1. Sm2O2S (space group P-3m1): r2SCAN meta-GGA unit cell volume (5 atoms) 88.75 Å³
2. La2Co2Pb3GeSi2 (space group C2): r2SCAN meta-GGA unit cell volume (Z = 2) 435.8 Å³
3. Ba3RuN3 (space group P63/m): DFT (PBEsol) unit cell volume 308.8 Å³, number of formula units Z 2, volume per atom 22.06 Å³
4. Ga2IBr (space group Cm): r2SCAN+D4 unit cell volume 277.1 Å³, number of formula units Z 2
5. Pd3Ni3Si2 (space group Pmmm): SevenNet-l3i5 (machine-learned potential) unit cell volume (8 atoms) 102.2 Å³
6. K2BiAlTe4 (space group I-42m): r2SCAN+rVV10 unit cell volume 551.2 Å³, number of formula units Z 2
7. Ga3AlO3 (space group C2/m): r2SCAN meta-GGA unit cell volume (140 atoms) 1747 Å³, volume per atom 12.48 Å³
8. Rb2PbO2 (space group P-1): r2SCAN+rVV10 unit cell volume 489.2 Å³, number of formula units Z 4
9. wurtzite AlAs: WC unit cell volume 91.74 Å³, number of atoms in the cell 4
10. BPS4 (space group I222): PBEsol+D3 unit cell volume (Z = 2) 242.6 Å³
11. TaSnS4 (space group P2/m): PBE+D3(BJ) unit cell volume (6 atoms) 127.9 Å³
12. RbPdAuCl4 (space group P21/m): r2SCAN meta-GGA unit cell volume 426.3 Å³, number of formula units Z 2